## HgTaNbO6 (Pc)
HSE results
unit cell volume (Z = 2): 232.7 Å³

## CaAgAs (P-62m)
r²SCAN results
unit cell volume: 192.2 Å³
number of atoms in the cell: 9